[DFT (r2SCAN)] SrAu9Al2 (I4_1/amd, No. 141): distance to the convex hull = 21 meV per atom, cohesive energy per atom = 3.70 eV atom⁻¹, DOS(EF) = 0.33 per eV per atom, bare Sommerfeld coefficient = 9.4 mJ/(mol K²), mass density = 14 g/cm^3, SOC-corrected formation energy = -0.394 eV atom⁻¹
[r2SCAN, harmonic, at constant volume] Ca2Ti3O8 (C2/m, No. 12), element: Ti: harmonic heat capacity CV at 298 K (r2SCAN) = 244 J/(mol K)
[PBEsol+DMFT] KBaRu2O6 (Pmmm), on the lattice of KBaTi2O6: coefficient of the T-linear term in the electronic heat capacity = 64.93 mJ/(mol K²)
[DFT (r2SCAN)] CuTi4N3 (P6_3/mmc, No. 194): distance to the convex hull = 78 meV per atom, cohesive energy per atom = 6.10 eV atom⁻¹, DOS(EF) = 0.40 per eV per atom, bare Sommerfeld coefficient = 7.44 mJ/(mol K²), mass density = 5.63 g/cm^3
[DFT (r2SCAN)] HfS2 (Fd-3m, No. 227): lowest ω_opt(Γ) (< 0 if imaginary) = 52.47 cm^-1, orientation-averaged linear thermal expansion coefficient αL(300 K) = 8.896 ppm/K, Grüneisen parameter at room temperature = 0.810, heat capacity at room temperature under constant pressure = 68.13 J/(mol K), standard entropy at 298.15 K = 88.92 J/(mol K)
[DFT (r2SCAN)] RuIr3O8 (Immm, No. 71): vibrational contribution to the entropy at 50 K = 7 J/(mol K), vibrational contribution to the entropy at 100 K = 35 J/(mol K), vibrational contribution to the entropy at 200 K = 109 J/(mol K), vibrational contribution to the entropy at 298 K = 180 J/(mol K), vibrational contribution to the entropy at 600 K = 349 J/(mol K), vibrational contribution to the entropy at 1000 K = 492 J/(mol K)
[r2SCAN, harmonic] Sr2ZnGe2O7 (P-421m): ratio of the frequencies just above and just below the lowest phonon gap in r2SCAN (1 for a gapless spectrum) = 1.05, r2SCAN zero-point vibrational energy = 63.8 meV per atom, vibrational entropy S_vib at 298 K (r2SCAN) = 276 J/(mol K)
[DFT (r2SCAN)] LiEuCo4P4 (P4/mmm, No. 123): distance to the convex hull = 8 meV per atom, cohesive energy per atom = 4.38 eV atom⁻¹, DOS(EF) = 0.59 per eV per atom, bare Sommerfeld coefficient = 14.0 mJ/(mol K²), mass density = 6.21 g/cm^3